* Hf2N [Pnnm]: r2SCAN elastic constant (C11) 314 GPa, elastic constant (C12) 173 GPa, elastic constant (C13) 78.6 GPa, elastic constant (C22) 301 GPa, elastic constant (C23) 135 GPa, elastic constant (C33) 411 GPa
* Au4Br3Cl [Cmm2]: HSE06 calculated least direct gap 2.54 eV, calculated band gap with spin-orbit coupling 2.50 eV, calculated least direct gap with spin-orbit coupling 2.50 eV